Y4As3Se [I4/mmm, tetragonal] | r²SCAN, from the Fermi surface | mean plasma frequency: 3.81 eV
Mo3S4 [R-3, rhombohedral] | r²SCAN, from the Fermi surface | mean plasma frequency: 1.66 eV